BaPbSi2O6 [Cmcm] / DFT-r2SCAN / distance to the convex hull 0.0 meV/atom / cohesion energy 5.95 eV atom⁻¹ / density ρ 5.26 g/cm3 / formation energy per atom including spin-orbit coupling -2.796 eV atom⁻¹
Na3NiCr3S8 [R-3m] / DFT-r2SCAN / distance to the convex hull 40 meV/atom / cohesion energy 3.86 eV atom⁻¹ / density ρ 3.23 g/cm3
FeSbO2 [R-3m] / r2SCAN+U / distance to the convex hull 191 meV/atom / density ρ 6.32 g/cm3 / formation energy per atom including spin-orbit coupling -1.188 eV atom⁻¹
Rb3I2Br [Immm] / r2SCAN+rVV10 / distance to the convex hull 8 meV/atom / cohesion energy 2.94 eV atom⁻¹ / density ρ 3.57 g/cm3 / formation energy per atom including spin-orbit coupling -1.784 eV atom⁻¹
K2CdHfTe4 [P2/m] / r2SCAN+rVV10 / distance to the convex hull 36 meV/atom / cohesion energy 3.46 eV atom⁻¹ / density ρ 5.58 g/cm3 / formation energy per atom including spin-orbit coupling -0.970 eV atom⁻¹
GaSbCl6 [P21/c] / r2SCAN+rVV10 / distance to the convex hull 0.0 meV/atom / cohesion energy 2.95 eV atom⁻¹ / density ρ 2.98 g/cm3 / formation energy per atom including spin-orbit coupling -1.236 eV atom⁻¹
Tl2V8O21 [C2/m] / DFT-r2SCAN / distance to the convex hull 10 meV/atom / cohesion energy 5.62 eV atom⁻¹ / density ρ 4.71 g/cm3 / formation energy per atom including spin-orbit coupling -2.347 eV atom⁻¹
Rb2GaNpCl6 [P-1] / r2SCAN+rVV10 / distance to the convex hull 116 meV/atom / cohesion energy 3.80 eV atom⁻¹ / density ρ 3.55 g/cm3 / formation energy per atom including spin-orbit coupling -2.031 eV atom⁻¹
K2CdZnF6 [Fm-3m] / DFT-r2SCAN / distance to the convex hull 10 meV/atom / cohesion energy 3.71 eV atom⁻¹ / density ρ 4.11 g/cm3
TlBr4 [C2/m] / r2SCAN+rVV10 / distance to the convex hull 53 meV/atom / cohesion energy 2.06 eV atom⁻¹ / density ρ 4.61 g/cm3 / formation energy per atom including spin-orbit coupling -0.394 eV atom⁻¹
MgCdSnO4 [Imma] / DFT-r2SCAN / distance to the convex hull 0.0 meV/atom / cohesion energy 4.52 eV atom⁻¹ / density ρ 5.98 g/cm3 / formation energy per atom including spin-orbit coupling -2.031 eV atom⁻¹
6H-perovskite Ba3CaSb2O9 / DFT-r2SCAN / distance to the convex hull 0.0 meV/atom / cohesion energy 5.18 eV atom⁻¹ / density ρ 5.98 g/cm3 / formation energy per atom including spin-orbit coupling -2.583 eV atom⁻¹
Ca2CoIrO6 [P21/c] / r2SCAN+U / distance to the convex hull 7 meV/atom / density ρ 6.18 g/cm3 / formation energy per atom including spin-orbit coupling -2.050 eV atom⁻¹
NaLi2BeF6 [C2/c] / DFT-r2SCAN / distance to the convex hull 53 meV/atom / cohesion energy 4.22 eV atom⁻¹ / density ρ 2.18 g/cm3
C17H18O3S [P-1] / r2SCAN+rVV10 / distance to the convex hull 217 meV/atom / cohesion energy 4.86 eV atom⁻¹ / density ρ 1.43 g/cm3
RbTlRhCl6 [P312] / r2SCAN+rVV10 / distance to the convex hull 107 meV/atom / cohesion energy 3.08 eV atom⁻¹ / density ρ 3.64 g/cm3 / formation energy per atom including spin-orbit coupling -1.193 eV atom⁻¹
C10H10Ag3N3O12S2 [Pc] / r2SCAN+rVV10 / distance to the convex hull 316 meV/atom / cohesion energy 4.61 eV atom⁻¹ / density ρ 2.96 g/cm3
Li5CrBr2Cl6 [Cmmm] / r2SCAN+U / distance to the convex hull 12 meV/atom / density ρ 2.72 g/cm3
Li4TiMoO6 [C2] / r2SCAN+U / distance to the convex hull 15 meV/atom / density ρ 4.04 g/cm3
NaBaPdF6 [C2] / DFT-r2SCAN / distance to the convex hull 44 meV/atom / cohesion energy 4.11 eV atom⁻¹ / density ρ 4.14 g/cm3
tricalcium tungstate [P21/c] / DFT-r2SCAN / distance to the convex hull 8 meV/atom / cohesion energy 6.19 eV atom⁻¹ / density ρ 5.18 g/cm3 / formation energy per atom including spin-orbit coupling -3.054 eV atom⁻¹; vs measured: formation enthalpy -2930.5 kJ/mol (298 K)
Pr12C6I17 [C2/c] / r2SCAN+rVV10 (remark: 4f levels left out) / distance to the convex hull 0.0 meV/atom / density ρ 5.45 g/cm3
C6H16N2O10Te2V2 [P-1] / r2SCAN+rVV10 / distance to the convex hull 161 meV/atom / cohesion energy 4.43 eV atom⁻¹ / density ρ 2.82 g/cm3 / formation energy per atom including spin-orbit coupling -0.835 eV atom⁻¹
Ba2NpF8 [C2/m] / r2SCAN+U / distance to the convex hull 3 meV/atom / density ρ 6.43 g/cm3
Sr5Mo2P7 [P-1] / r2SCAN+rVV10 / distance to the convex hull 99 meV/atom / cohesion energy 4.33 eV atom⁻¹ / density ρ 3.77 g/cm3
potassium germanide [I41/acd] / DFT-r2SCAN / distance to the convex hull 10 meV/atom / cohesion energy 2.64 eV atom⁻¹ / density ρ 2.97 g/cm3; vs measured: KGe (cubic, P-43n): density 2.78 g/cm³
Cs3Yb(SO4)3 [Cc] / DFT-r2SCAN / distance to the convex hull 0.0 meV/atom / cohesion energy 4.60 eV atom⁻¹ / density ρ 3.97 g/cm3 / formation energy per atom including spin-orbit coupling -2.129 eV atom⁻¹; vs measured: Cs3Yb(SO4)3 (rhombohedral, R3c): density 4.05 g/cm³ (X-ray density)
Cs6AgI5 [C2/m] / r2SCAN+rVV10 / distance to the convex hull 77 meV/atom / cohesion energy 2.68 eV atom⁻¹ / density ρ 3.81 g/cm3 / formation energy per atom including spin-orbit coupling -1.414 eV atom⁻¹
Mg30ZnTiO32 [P4/mmm] / r2SCAN+U / distance to the convex hull 39 meV/atom / density ρ 3.75 g/cm3
Li5CrBr8 [Cmmm] / r2SCAN+U / distance to the convex hull 4 meV/atom / density ρ 3.73 g/cm3
ringwoodite (magnesium orthosilicate) / DFT-r2SCAN / distance to the convex hull 55 meV/atom / cohesion energy 5.80 eV atom⁻¹ / density ρ 3.57 g/cm3; vs measured: density 3.55 g/cm³ (γ spinel, 298 K, magnesium end-member)
MgBe2Br6 [C2/c] / r2SCAN+rVV10 / distance to the convex hull 48 meV/atom / cohesion energy 3.33 eV atom⁻¹ / density ρ 3.59 g/cm3